We ran r²SCAN on Mg3ZnAl in C2/m and found that its plasma frequency is 6.26 eV, its rms Fermi velocity is 9.46 ×10⁵ m/s, its resistivity times mean free path is 12.5 ×10⁻¹⁶ Ω m², its lowest plasma frequency is 5.70 eV, its highest plasma frequency is 6.83 eV and its resistivity times mean free path along best axis is 11.0 ×10⁻¹⁶ Ω m².
We ran r²SCAN on AlYLa₂C in P4/mmm and found that its mean Bader charge (La) is 1.31 e, its mean Bader charge (Y) is 1.53 e, its mean Bader charge (Al) is -2.02 e and its mean Bader charge (C) is -2.13 e.
When PdFe₃N in Pm-3m is calculated with r²SCAN, the states at the Fermi level per eV per atom of its element (Fe 3d) is 0.90, the states at the Fermi level per eV per atom of its element (Pd 4d) is 0.28 and the states at the Fermi level per eV per atom of its element (N 2p) is 0.10.
We ran r²SCAN on Rh₃LuB₂ in P6/mmm and found that its resistivity times mean free path along worst axis is 30.6 ×10⁻¹⁶ Ω m².
When Cu₄La₃P₄O₂ in I4/mmm is calculated with r²SCAN, the highest phonon frequency is 530 cm-1, the mean phonon frequency is 202 cm-1, the Debye temperature of the mean phonon frequency is 387 K, the widest phonon gap is 22 cm-1, the zero point energy is 37.5 meV/atom and the isochoric specific heat at 298 K is 0.356 J/(g K).
When Hᵢ-Be_B in cubic boron nitride is calculated with r²SCAN, the transition level above valence band (0/-2) is 4.34 eV.
We ran r2SCAN with HSE06 band edges on La_Zr in ordered Hf₀.₅Zr₀.₅O₂ in Cmmm and found that its unpaired electrons (charge 0) is 1 and its unpaired electrons (charge -1) is 0.00.
We ran PBEsol on Nb₂SrBa₃O₉ in P-3m1 (ε_biax = +2.4% in the (0001) plane, all other strains zero) and found that its lowest optical phonon at the zone centre (negative if imaginary) is -96.54 cm⁻¹, its mean electronic relative permittivity is 4.488, its long-wavelength refractive index (mean over directions) is 2.119 and its birefringence (extraordinary less ordinary index) is -0.128.
When BiSr₂SbO₆ in P2₁/c is calculated with r²SCAN, the bulk over shear modulus is 2.21, the longitudinal sound speed is 5.64 km/s, the transverse sound speed is 2.99 km/s, the mean sound speed is 3.35 km/s, the Debye temperature is 407 K and the minimum lattice thermal conductivity is 1.1 W/(m K).
When manganese(II) fluoride in Pa-3 is calculated with r2SCAN+U, the calculated band gap is 3.52 eV. Experiment gives MnF2 (rutile, P42/mnm) a band gap of 9.0 eV.
When the (11-26) face of Ta₂ZrB₆ in P6/mmm is calculated with r²SCAN, the surface energy is 2.22 J/m2.
When Scᵢ in orthorhombic lanthanum scandate is calculated with HSE06, the transition level above valence band (+3/+2) is 4.40 eV, the transition level below conduction band (+3/+2) is 1.45 eV, the transition level above valence band (+2/+1) is 4.85 eV, the transition level below conduction band (+2/+1) is 1.00 eV, the transition level above valence band (+1/0) is 5.13 eV and the transition level below conduction band (+1/0) is 0.72 eV.
We ran HSE06 on Hf₂ZrCaO₇ in C2 and found that its lattice constant a is 6.816 Å, its lattice constant b is 9.269 Å, its lattice constant c is 5.463 Å, its density is 5.859 g/cm³, its mean distance to the nearest neighbour is 2.000 Å and its β of the conventional cell is 99.64 °.
We ran r2SCAN+rVV10 on SnNiPd in P-62m and found that its calculated band gap is 0.00 eV.
We ran r²SCAN on the (001) face of Au₁₁AgCu₁₀Pd₂ in P-4m2 and found that its surface energy is 0.97 J/m2.
We ran r²SCAN on Pd₆BiO₈ in Fm-3m and found that its elastic constant (C11) is 202 GPa, its elastic constant (C12) is 131 GPa and its elastic constant (C44) is 45.0 GPa.
When Mg6AuZn5 in P2/m is calculated with r²SCAN, the wavelength (dip in reflectance) is 450 nm and the reflectance (dip in reflectance) is 74 %.
When Zn₂AuHf in P4/mmm is calculated with r²SCAN, the plasma frequency is 6.35 eV, the rms Fermi velocity is 6.65 ×10⁵ m/s, the resistivity times mean free path is 8.64 ×10⁻¹⁶ Ω m², the lowest plasma frequency is 4.76 eV, the highest plasma frequency is 7.00 eV and the resistivity times mean free path along best axis is 7.12 ×10⁻¹⁶ Ω m².
We ran HSE06 on P-4m2 InGaP₂(112) [zincblende (110)] covered by P-4m2 Si₃Ge(112) [diamond structure (110)] (remark: not checked against measurements) and found that its valence offset (film less substrate) is 0.37 eV and its conduction offset (film less substrate) is -0.59 eV.
When Sn₄Ga₃MgSr₂ in P-4m2 is calculated with r²SCAN, the mean Bader charge (Sr) is 1.42 e, the mean Bader charge (Mg) is 1.41 e, the mean Bader charge (Ga) is -0.25 e and the mean Bader charge (Sn) is -0.88 e.
When AlNiPt₂ in Fm-3m is calculated with r²SCAN, the wavelength (dip in reflectance) is 590 nm and the reflectance (dip in reflectance) is 40 %.
When ordered HfSe₁.₅S₀.₅ in P-3m1 is calculated with r2SCAN+rVV10, the mean electron mass is 0.63 m_e.
We ran r²SCAN on Sc2CoIr5B2 in P4/mbm and found that its field gradient Vzz (B) is 0.38 ×10²¹ V/m², its quadrupole coupling size (B) is 0.371 MHz and its highest NQR line (B) is 0.187 MHz.
When AlFe₂Dy in P-3m1 is calculated with r²SCAN (remark: 4f moments left out), the net moment is 1.08 μB/atom.
When Mg2SnSiN4 in I-42m (-4.5% uniaxial strain along [100]) is calculated with PBEsol, the static permittivity is 9.6.
When Ba10TiRu4O20 in Fmm2 is calculated with r²SCAN, the shear modulus is 56.9 GPa, the Young's modulus is 146 GPa, the Poisson ratio is 0.29, the density is 6.64 g/cm³, the hydrostatic bulk modulus is 115 GPa and the universal anisotropy index is 0.32.
We ran HSE06+SOC on ordered Ba₀.₅Sr₀.₅As in P-62m and found that its undoped carriers of each sign (600 K) is 1.4e+16 per cm³ and its undoped carriers of each sign (900 K) is 5.1e+17 per cm³.
When Cu₆Ba₂P₅ in I4/mmm is calculated with r²SCAN, the permittivity at 633 nm (ε1) is -1.0 and the permittivity at 633 nm (ε2) is 5.9.
When Sn₅S₆ in C2/m is calculated with HSE06+D3, the net moment is 0.00 μB/atom.
When CoTaB₂ in Pnma is calculated with r²SCAN, the shear modulus is 194 GPa and the Young's modulus is 483 GPa.
When C₁₈H₁₀F₂N₂O in P-1 is calculated with r2SCAN+rVV10 shifted to the HSE06 gap, the refractive index at long wavelengths is 1.86, the electronic permittivity is 3.44, the refractive index at 589 nm is 1.94, the birefringence at long wavelengths is 0.399, the birefringence at 589 nm is 0.479 and the Abbe number is 13.
When F_Se in Mg₆Se₅S in C2/m (4g site at (0, 0.33, 0), under growth conditions most favorable to the defect) is calculated with r2SCAN with HSE06 band edges, the formation energy with Fermi level at valence band top (charge +1) is -1.11 eV, the formation energy with Fermi level at valence band top (charge 0) is 1.65 eV and the formation energy with Fermi level at valence band top (charge -1) is 5.12 eV.